[r2SCAN] Li6CaPb2O6 (#148): average volume per atom = 11.8 Å3/atom
[r2SCAN] Ba2BiO4 (C2/m), no spin: average volume per atom = 18.4 Å3/atom